Crystal & Space group & Method & Result \\
\hline
Sr2AuP & Fm-3m & DFT-r2SCAN & unit-cell volume (16 atoms) 423.8 Å³ \\
magnesium gallium aluminum oxide MgGaAlO4 & No. 74 & DFT-r2SCAN & unit-cell volume (Z = 4) 269.9 Å³ \\
C18H28FeN14O2Se2 & No. 2 & r2SCAN+rVV10 & unit-cell volume (65 atoms) 620.8 Å³; volume per atom 9.550 Å³ \\
antiperovskite Ca3NBi & - & DFT-PBE & unit-cell volume 119.0 Å³; number of atoms in the cell 5 \\
Mn2SiO4 & R-3 & DFT-r2SCAN & unit-cell volume (hexagonal axes) 1690 Å³; number of atoms in the cell 126; volume per atom 13.41 Å³ \\
Hf2TiNbN4 & Cmmm & DFT-PBEsol & unit-cell volume (Z = 2) 170.6 Å³ \\
WPtAgAl & F-43m & DFT-HSE06 & unit-cell volume 246.3 Å³; number of atoms in the cell 16 \\
TaWSi2As2 & No. 99 & MS-PBEl & unit-cell volume 93.52 Å³; number of formula units Z 1 \\